Simulation summary

tellurium trioxide [P6322] | DFT (r2SCAN) | Kurtz–Perry effective second-harmonic generation coefficient dKP: 0.00 pm/V | maximum SHG coefficient d for parallel pump and harmonic polarizations: 0.00 pm/V
Th3Am2O9 [I-4m2] | DFT (r2SCAN) | magnetization M: 0.9 Bohr magnetons per atom
Rb3CeSc2S6 [C2/m] | r2SCAN+rVV10 | E_hull: 22 meV/atom | cohesive energy Ec: 4.85 eV atom⁻¹ | calculated density: 3.63 g cm⁻³
BiICl2 [C2/m] | r2SCAN+rVV10 | intralayer electron effective mass: 0.56 m₀ | conduction-band density-of-states effective mass: 0.84 m₀ | conduction band effective density of states Nc at 300 K: 1.9e+19 per cm³ | CB1–CB2 separation: 0.40 eV | hole eff. mass: 1.6 m₀ | in-plane hole effective mass m*h,∥: 1.7 m₀